Simulation summary

r2SCAN meta-GGA predicts that RbK₂LaCl₆ (space group R3, rhombohedral) has a lowest optical phonon at the zone centre (negative if imaginary) of 52.51 cm⁻¹, a mean electronic relative permittivity of 2.323, a long-wavelength refractive index (mean over directions) of 1.524 and a birefringence (extraordinary less ordinary index) of -0.006.